Computed values

compound & space group & method & electrons per atom (filled shells, N 2p) & band centre from the valence band top (filled shells, N 2p) [eV] & electrons per atom (filled shells, H 1s) & band centre from the valence band top (filled shells, H 1s) [eV] & electrons per atom (filled shells, Br 4p) & band centre from the valence band top (filled shells, Br 4p) [eV] \\
\hline
C$_8$H$_{10}$Br$_2$N$_6$O$_2$Zn & P$\bar{1}$ & r2SCAN+rVV10 & 4.0 & -5.53 & 0.6 & -7.04 & 5.7 & -1.02 \\